Simulation summary

DFT-r2SCAN run on Sc4SeS2 in R-3m, #166 finished: N(EF) = 0.46 per eV per atom
DFT-r2SCAN run on La7Pt2Ge2 in Imm2, #44 finished: N(EF) = 0.80 per eV per atom
r2SCAN+rVV10 run on La8SiBi3Te4 in R-3m, #166 finished: N(EF) = 0.44 per eV per atom
DFT-r2SCAN run on Y2MgAu3Zn4 in P-4m2 finished: N(EF) = 0.45 per eV per atom
DFT-r2SCAN run on Y3ZnGa12 in P4/mmm, #123 finished: N(EF) = 0.30 per eV per atom
r2SCAN+U run on Sr7CaCo2Fe6O24 in Amm2, #38 finished: N(EF) = 0.11 per eV per atom
DFT-r2SCAN run on TiW4B6 in Cmmm, #65 finished: N(EF) = 0.33 per eV per atom
DFT-r2SCAN run on Mo3CrB4 in Imm2, #44 finished: N(EF) = 0.32 per eV per atom
DFT-r2SCAN run on NiCu4Au2 in I4/mmm finished: N(EF) = 0.40 per eV per atom
r2SCAN+rVV10 run on Ba3In2Sb4 in C2/m, #12 finished: N(EF) = 0.11 per eV per atom
DFT-r2SCAN run on AgZn2Al6 in C2/c, #15 finished: N(EF) = 0.34 per eV per atom
DFT-r2SCAN run on VP2 in C2/m, #12 finished: N(EF) = 0.11 per eV per atom
DFT-r2SCAN run on MgAg8Sn2 in C2/m, #12 finished: N(EF) = 0.26 per eV per atom
DFT-r2SCAN run on La2Au4ZnAl3 in P-4m2, #115 finished: N(EF) = 0.58 per eV per atom
r2SCAN+rVV10 run on AgMnTe2 in P21/m, #11 finished: N(EF) = 0.39 per eV per atom
DFT-r2SCAN run on HfMoSb4 in Cm, #8 finished: N(EF) = 0.070 per eV per atom